First-principles data

B3LYP gives CaZr(AsO4)2 (space group I-4m2, #119) a net moment of 0.00 μB/formula unit.

r2SCAN meta-GGA predicts that Ca2CuO2Cl2 (space group I4/mmm, #139) has a magnetic moment of 0.00 μB/formula unit.

DFT (PBEsol) gives Mn3Co3GaSn (space group P4mm, #99) (remark: another spin order may be lower) a total magnetic moment of 10.46 μB per formula unit.

r2SCAN+rVV10 predicts that Bi4MnTe4 (space group R-3m) has a total spin moment of 0.00 μB/formula unit.

r2SCAN+U gives Sr4NiRuO8 (space group Cmmm, #65) a net moment of 4.00 μB/formula unit.

r2SCAN+rVV10 gives C10H24CuN4O14 (space group P-1, #2) a total magnetic moment per formula unit of 1.00 μ_B.

r2SCAN meta-GGA gives LiMn2RhPt2 (space group P4/mmm, #123) a magnetic moment of 0.00 μB per formula unit.

rev-vdW-DF2 gives Hf4WMn5 (space group P4/mmm, #123) a magnetic moment of 0.05 μB per formula unit.

r2SCAN meta-GGA predicts that Ag3OF2 (space group C2/m) has a net magnetic moment of 0.00 μB/formula unit.

r2SCAN meta-GGA predicts that MgTi5O10 (space group P2_1/m, #11) has a M_tot of 2.00 μB per formula unit.

r2SCAN meta-GGA predicts that NaBiTi2O6 (space group R3) has a total magnetic moment per formula unit of 0.00 μB.

r2SCAN+rVV10 predicts that Tl3CdSbO5 (space group C2/m, #12) has a total magnetic moment per formula unit of 0.00 μB.

r2SCAN+rVV10 gives GaCrMoTe4 (space group Cm, #8) (remark: the magnetic order is undecided) a magnetic moment of 3.00 μB per formula unit.

HSE06 hybrid DFT gives KLaCr2O8 (space group P2_1/c, #14) a total spin moment of 0.00 μB per formula unit.

r2SCAN meta-GGA gives K4CdSbAs (space group R3m, #160) a net magnetic moment of 0.00 μB/formula unit.

DFT (PBE) gives YV6Sn6 (space group P6/mmm, #191) a magnetic moment of 0.00 μB/formula unit.